HSE06, with r2SCAN's spin-orbit correction run on Bi2S3 [#62] finished: computed energy gap of the photodiode's absorbing layer = 1.42 eV
mBEEF run on AgHg2InSe3S [#8] finished: volume = 28 Å³/atom
r2SCAN + spin-orbit coupling run on Sn2O(CN2) [Pccn], holes finished: thermopower S with 1e+18 carriers/cm³ at 300 K = 439 μV K⁻¹, thermopower S with 1e+19 carriers/cm³ at 300 K = 246 μV K⁻¹, thermopower S with 1e+20 carriers/cm³ at 300 K = 90 μV K⁻¹, thermopower S with 1e+21 carriers/cm³ at 300 K = 24 μV K⁻¹
r²SCAN run on Hf4PdC3 [R-3m] finished: ρ_calc = 12.59 g/cm³, formation energy with respect to competing phases = 52 meV per atom, DOS at E_F = 0.37 per eV per atom
r²SCAN run on La2ZnScS5 [#36] finished: single-crystal elastic constant C11 = 151 GPa, single-crystal elastic constant C12 = 48.7 GPa, single-crystal elastic constant C13 = 63.5 GPa, single-crystal elastic constant C22 = 112 GPa, single-crystal elastic constant C23 = 53.5 GPa, single-crystal elastic constant C33 = 110 GPa
r²SCAN run on Zr4CoGa12 [#229] (remark: metallic, and in good metals electrons carry most of the heat) finished: Pugh's ratio B/G = 2.00, longitudinal sound velocity v_L = 5.06 km s⁻¹, shear-wave speed c_s = 2.77 km s⁻¹, Debye-averaged speed of sound = 3.09 km s⁻¹, T_Debye = 362 K, minimum phonon thermal conductivity = 0.91 W m-1 K-1
r²SCAN run on LiLa(CN2)2 [#11], at 300 K finished: C_V per unit volume = 2.16 MJ/(m³ K)
r2SCAN+rVV10 run on amorphous Si47N25H19C9 at 2.020 g/cm³ (remark: a learned potential made the glass; this method failed its lab check; its conductivities tend to be low) finished: Allen–Feldman κ at 100 K = 0.303 W m-1 K-1, Allen–Feldman κ at 150 K = 0.438 W m-1 K-1, Allen–Feldman κ at 200 K = 0.532 W m-1 K-1, Allen–Feldman κ at 250 K = 0.597 W m-1 K-1, Allen–Feldman κ at 400 K = 0.704 W m-1 K-1, Allen–Feldman κ at 500 K = 0.739 W m-1 K-1
r²SCAN run on Ca3InAs2N [#71] finished: single-crystal elastic constant C11 = 126 GPa, single-crystal elastic constant C12 = 31.4 GPa, single-crystal elastic constant C13 = 39.0 GPa, single-crystal elastic constant C22 = 152 GPa, single-crystal elastic constant C23 = 20.0 GPa, single-crystal elastic constant C33 = 133 GPa
r²SCAN run on La2Ti2O7 [#4], (1 0 0) slab, terminated by TiO2 over TiO finished: direction-averaged surface stress (tensile positive) = 1.3 N/m
OFR2 run on Mn2Al [I4/mmm] finished: ρ_calc = 6.74 g/cm³, DOS at E_F = 0.91 per eV per atom
r2SCAN+U run on CuNiAuO4 [#74] finished: Cu 3d projected DOS at the Fermi level (states/eV per Cu atom) = 0.43, Ni 3d projected DOS at the Fermi level (states/eV per Ni atom) = 0.21, Au 5d projected DOS at the Fermi level (states/eV per Au atom) = 0.45, O 2p projected DOS at the Fermi level (states/eV per O atom) = 0.33